Simulation summary

- quaternary Heusler MnCoNiSn: r²SCAN, quasi-harmonic to first order average linear CTE at 300 K (r2SCAN) 10.9 ×10⁻⁶ K⁻¹, mean linear CTE (300–1000 K, r2SCAN) 11.3 ×10⁻⁶ K⁻¹, mode-averaged Grüneisen parameter at 300 K calculated with the r²SCAN functional 1.74, thermal pressure coefficient αK_T at 300 K calculated with r²SCAN 4.92 MPa/K